First-principles data

Compound; Space group; Functional; Result
PuHgAc2O8; P2/m, no. 10; DFT-r2SCAN; "number of electrons in occupied 5d states per Hg atom 9.6; Hg 5d-band center vs. VBM (occupied states) -5.14 eV; number of electrons in occupied 6d states per Ac atom 1.0; Ac 6d-band center vs. VBM (occupied states) -2.45 eV; number of electrons in occupied 5f states per Ac atom 0.4; Ac 5f-band center vs. VBM (occupied states) -1.82 eV"
Y3As2P; Fddd, no. 70; DFT-r2SCAN; "number of electrons in occupied 4d states per Y atom 1.9; number of electrons in occupied 4s states per As atom 1.5; centroid of the occupied As 4s PDOS (EF = 0) -10.31 eV; number of electrons in occupied 4p states per As atom 4.0; centroid of the occupied As 4p PDOS (EF = 0) -2.20 eV; number of electrons in occupied 3p states per P atom 4.0"
Rh3SBr7; P3m1; r2SCAN+rVV10; "number of electrons in occupied 4d states per Rh atom 7.8; Rh 4d-band center vs. VBM (occupied states) -2.33 eV; number of electrons in occupied 3p states per S atom 4.2; S 3p-band center vs. VBM (occupied states) -3.50 eV; number of electrons in occupied 4p states per Br atom 5.2; Br 4p-band center vs. VBM (occupied states) -2.97 eV"
Ho2GeI2; R-3m, no. 166; r2SCAN+rVV10; "number of electrons in occupied 5d states per Ho atom 1.9; number of electrons in occupied 4s states per Ge atom 1.3; Ge 4s-band center vs. VBM (occupied states) -7.71 eV; number of electrons in occupied 4p states per Ge atom 3.3; Ge 4p-band center vs. VBM (occupied states) -1.22 eV; number of electrons in occupied 5p states per I atom 5.2"
AuSn2Te; R-3m; r2SCAN+rVV10; "number of electrons in occupied 5d states per Au atom 9.6; centroid of the occupied Au 5d PDOS (EF = 0) -5.09 eV; number of electrons in occupied 5s states per Sn atom 1.7; centroid of the occupied Sn 5s PDOS (EF = 0) -6.84 eV; number of electrons in occupied 5p states per Sn atom 2.4; centroid of the occupied Sn 5p PDOS (EF = 0) -3.59 eV"
Bi3NaO4Br2; Amm2, no. 38; DFT-r2SCAN; "number of electrons in occupied 4p states per Br atom 5.6; Br 4p-band center vs. VBM (occupied states) -1.35 eV"
FrNH2; P2_1/m, no. 11; DFT-r2SCAN; "number of electrons in occupied 2p states per N atom 4.5; N 2p-band center vs. VBM (occupied states) -2.46 eV; number of electrons in occupied 1s states per H atom 0.4; H 1s-band center vs. VBM (occupied states) -5.71 eV"
CuFe2O2(PO4)2; P21/c; r2SCAN+U; "number of electrons in occupied 2p states per O atom 5.0; centroid of the occupied O 2p PDOS (EF = 0) -3.09 eV"
MoCaLiO4Cl; P2_1/m, no. 11; DFT-r2SCAN; "number of electrons in occupied 4d states per Mo atom 3.4; Mo 4d-band center vs. VBM (occupied states) -3.37 eV; number of electrons in occupied 2p states per O atom 4.9; O 2p-band center vs. VBM (occupied states) -1.66 eV; number of electrons in occupied 3p states per Cl atom 5.8; Cl 3p-band center vs. VBM (occupied states) -1.04 eV"
C2H6OSe; P-1, no. 2; r2SCAN+rVV10; "number of electrons in occupied 2p states per C atom 3.4; C 2p-band center vs. VBM (occupied states) -4.94 eV; number of electrons in occupied 1s states per H atom 0.6; H 1s-band center vs. VBM (occupied states) -5.25 eV; number of electrons in occupied 2p states per O atom 4.9; O 2p-band center vs. VBM (occupied states) -1.83 eV"
Ga5Mg6N; R-3c, no. 167; DFT-r2SCAN; "number of electrons in occupied 4s states per Ga atom 1.4; centroid of the occupied Ga 4s PDOS (EF = 0) -6.39 eV; number of electrons in occupied 4p states per Ga atom 2.8; centroid of the occupied Ga 4p PDOS (EF = 0) -3.38 eV; number of electrons in occupied 2p states per N atom 5.0; centroid of the occupied N 2p PDOS (EF = 0) -3.96 eV"
Au3Ho3Sb4; I-43d, no. 220; DFT-r2SCAN; "number of electrons in occupied 5p states per Sb atom 3.7; Sb 5p-band center vs. VBM (occupied states) -2.74 eV"
V4CuO11; Cm, no. 8; DFT-r2SCAN; "number of electrons in occupied 3d states per Cu atom 9.1; Cu 3d-band center vs. VBM (occupied states) -2.13 eV; number of electrons in occupied 3d states per V atom 2.9; V 3d-band center vs. VBM (occupied states) -3.86 eV; number of electrons in occupied 2p states per O atom 4.7; O 2p-band center vs. VBM (occupied states) -3.01 eV"
UNaF5; P2_1/c, no. 14; r2SCAN+U; "number of electrons in occupied 6d states per U atom 1.1; U 6d-band center vs. VBM (occupied states) -5.67 eV; number of electrons in occupied 5f states per U atom 2.7; U 5f-band center vs. VBM (occupied states) -1.26 eV; number of electrons in occupied 2p states per F atom 5.5; F 2p-band center vs. VBM (occupied states) -4.94 eV"
Nb3Ag2TeSe6; Amm2, no. 38; DFT-r2SCAN; "number of electrons in occupied 4d states per Ag atom 9.9; centroid of the occupied Ag 4d PDOS (EF = 0) -3.85 eV; number of electrons in occupied 4d states per Nb atom 4.2; centroid of the occupied Nb 4d PDOS (EF = 0) -2.55 eV; number of electrons in occupied 5s states per Te atom 1.9; centroid of the occupied Te 5s PDOS (EF = 0) -10.96 eV"
ZrPd2Cu; Pmmn; DFT-r2SCAN; "number of electrons in occupied 4d states per Zr atom 3.0; centroid of the occupied Zr 4d PDOS (EF = 0) -2.80 eV; number of electrons in occupied 4d states per Pd atom 9.3; centroid of the occupied Pd 4d PDOS (EF = 0) -3.48 eV; number of electrons in occupied 3d states per Cu atom 9.7; centroid of the occupied Cu 3d PDOS (EF = 0) -2.97 eV"
Pt5Pd5Y2; Pmmm, no. 47; DFT-r2SCAN; "number of electrons in occupied 4d states per Y atom 1.7; centroid of the occupied Y 4d PDOS (EF = 0) -3.01 eV; number of electrons in occupied 4d states per Pd atom 9.3; centroid of the occupied Pd 4d PDOS (EF = 0) -2.99 eV; number of electrons in occupied 5d states per Pt atom 9.0; centroid of the occupied Pt 5d PDOS (EF = 0) -3.36 eV"
CeRh3; Pm-3m; DFT-r2SCAN; "number of electrons in occupied 5d states per Ce atom 2.6; centroid of the occupied Ce 5d PDOS (EF = 0) -3.04 eV; number of electrons in occupied 4f states per Ce atom 1.1; centroid of the occupied Ce 4f PDOS (EF = 0) -1.64 eV; number of electrons in occupied 4d states per Rh atom 8.2; centroid of the occupied Rh 4d PDOS (EF = 0) -2.48 eV"
PaCs5F9; Cmc2_1, no. 36; DFT-r2SCAN; "number of electrons in occupied 5p states per Cs atom 5.9; Cs 5p-band center vs. VBM (occupied states) -10.03 eV; number of electrons in occupied 6d states per Pa atom 1.2; Pa 6d-band center vs. VBM (occupied states) -7.07 eV; number of electrons in occupied 5f states per Pa atom 1.6; Pa 5f-band center vs. VBM (occupied states) -2.43 eV"
InZr4MgN2; P-6m2, no. 187; DFT-r2SCAN; "number of electrons in occupied 4d states per Zr atom 2.8; centroid of the occupied Zr 4d PDOS (EF = 0) -2.49 eV; number of electrons in occupied 5s states per In atom 1.2; centroid of the occupied In 5s PDOS (EF = 0) -5.65 eV; number of electrons in occupied 5p states per In atom 2.2; centroid of the occupied In 5p PDOS (EF = 0) -2.70 eV"
Pt2BaGe2; I4/mmm, no. 139; DFT-r2SCAN; "number of electrons in occupied 4p states per Ge atom 2.9; centroid of the occupied Ge 4p PDOS (EF = 0) -3.44 eV"
SnUK2Te4; P2/m, no. 10; r2SCAN+rVV10; "number of electrons in occupied 3p states per K atom 6.0; K 3p-band center vs. VBM (occupied states) -14.15 eV; number of electrons in occupied 6d states per U atom 2.4; number of electrons in occupied 5f states per U atom 2.9; U 5f-band center vs. VBM (occupied states) -0.69 eV; number of electrons in occupied 5s states per Sn atom 1.9"
Y2IrTe; R3m; r2SCAN+rVV10; "number of electrons in occupied 5p states per Te atom 4.6; centroid of the occupied Te 5p PDOS (EF = 0) -3.18 eV"
CeBaI2Br2; C2/c, no. 15; r2SCAN+U; "number of electrons in occupied 5p states per I atom 5.5; I 5p-band center vs. VBM (occupied states) -4.52 eV; number of electrons in occupied 4p states per Br atom 5.6; Br 4p-band center vs. VBM (occupied states) -5.40 eV"